Al$_3$Ni$_2$CoZr$_2$Hf (space group Amm2, #38); r2SCAN; conventional cell volume: 281.4 Å³; number of formula units Z: 2
Al$_4$NiCo$_3$ (space group P3m1, #156); rVV10; unit cell volume: 104.0 Å³; number of formula units Z: 1